MgPt2RhO6 (Cmmm) | r2SCAN | energy above hull: 64 meV/atom | cohesive energy: 4.70 eV/atom | states at Fermi level: 0.34 per eV per atom | unenhanced Sommerfeld coefficient: 8.0 mJ/(mol K²) | density: 9.18 g/cm³ | formation energy with spin-orbit coupling: -1.156 eV/atom